Computed values

According to PBE+D3(BJ), a freestanding sheet of In2SbBi [P4mm] (1 layer) (remark: doubtful) has a cleavage energy of 1.0 J/m2.
According to r2SCAN, Co3Al2Si2 [Cmmm] has a crystal binding energy relative to isolated atoms of 4.82 eV per atom.
According to r2SCAN, ThIrSb [P63mc] has an E_f of -1.0 eV per atom.
According to rVV10, TaO2(OCN) [Pc] has a volume per atom of 15 A^3/atom.